When a sheet of WMoO6 [Pm] (1 layer) is calculated with rVV10, the cleavage energy is 0.45 J/m2.
We ran DFT-r2SCAN on BaPd [Fm-3m] and found that its density is 6.07 g cm⁻³, its decomposition energy (negative if stable) is 125 meV/atom, its E_coh is 3.53 eV per atom and its Fermi-level density of states is 0.02 per eV per atom.